Calculated properties

Mn3Sn2 (Pnma) by r2SCAN → maximum phonon frequency 253 cm⁻¹, average phonon wavenumber 148 cm⁻¹, Θ<sub>D</sub> from the first moment of the phonon DOS 284 K, widest phononic band gap 0 cm⁻¹, ZPE 27.6 meV atom⁻¹, specific isochoric heat capacity c<sub>v</sub> at T = 298 K 0.295 J/g·K
Ba<sub>3</sub>RuO<sub>6</sub> (C2/m, monoclinic) by r2SCAN (remark: has imaginary modes; may be too low, without LO-TO splitting) → maximum phonon frequency 704 cm⁻¹
NaCl-type LuS by r2SCAN → maximum phonon frequency 317 cm⁻¹, average phonon wavenumber 185 cm⁻¹, Θ<sub>D</sub> from the first moment of the phonon DOS 355 K, widest phononic band gap 178 cm⁻¹, ZPE 34.4 meV atom⁻¹, specific isochoric heat capacity c<sub>v</sub> at T = 298 K 0.221 J/g·K
LiGa(SeO3)2 (I-42d) by r2SCAN → maximum phonon frequency 856 cm⁻¹, maximum ω<sub>LO</sub>(Γ) 856 cm⁻¹, average phonon wavenumber 384 cm⁻¹, Θ<sub>D</sub> from the first moment of the phonon DOS 737 K, widest phononic band gap 109 cm⁻¹, ZPE 71.5 meV atom⁻¹
Pr<sub>2</sub>TiO<sub>5</sub> (Pnma, orthorhombic) by r2SCAN → maximum phonon frequency 863 cm⁻¹, maximum ω<sub>LO</sub>(Γ) 863 cm⁻¹, average phonon wavenumber 333 cm⁻¹, Θ<sub>D</sub> from the first moment of the phonon DOS 638 K, widest phononic band gap 63 cm⁻¹, ZPE 61.9 meV atom⁻¹
LiCrMo<sub>2</sub>O<sub>8</sub> (P-1, triclinic) by r2SCAN+U → maximum phonon frequency 1014 cm⁻¹, maximum ω<sub>LO</sub>(Γ) 1009 cm⁻¹, average phonon wavenumber 400 cm⁻¹, Θ<sub>D</sub> from the first moment of the phonon DOS 767 K, widest phononic band gap 82 cm⁻¹, ZPE 74.4 meV atom⁻¹